Calculated properties

Formula	Space group	Functional	Result
VRuZr	P6̄2m	r²SCAN	cell volume 150.6 Å³; number of atoms in the cell 9
Cd₂ZnMgO₄	Pm	r²SCAN	cell volume V (8 atoms) 111.8 Å³
InIr₂U₂	P4/mbm	PBEsol	cell volume (10 atoms) 199.6 Å³; volume per atom 19.96 Å³
Y2SbTe	R-3m	HSE06	cell volume V (hexagonal axes, Z = 3) 352.2 Å³; volume per atom 29.35 Å³
Ti₃TaC₄	Pm3̄m	PBEsol	cell volume 81.63 Å³; number of atoms in the cell 8
ZrTiPb₂O₆	P4/mmm	PBE	cell volume (10 atoms) 135.2 Å³
ZnCd₇S₇Se	R3m	r²SCAN	volume of the unit cell (hexagonal axes, 48 atoms) 1205 Å³; volume per atom 25.11 Å³
Li₂CsCl₃	P4̄m2	SevenNet-0 (machine-learned potential)	volume of the unit cell 156.8 Å³; number of formula units Z 1
In₅Mg₇	C2/m	r²SCAN	unit-cell volume 551.3 Å³; number of atoms in the cell 24
AlV₄GeC₂	P6̄m2	r²SCAN	unit-cell volume 94.24 Å³; number of formula units Z 1; volume per atom 11.78 Å³
La₇B	P2/m	r²SCAN	unit cell volume (Z = 4) 1094 Å³
YbScIr4	F-43m	r²SCAN	volume of the conventional unit cell (24 atoms) 409.7 Å³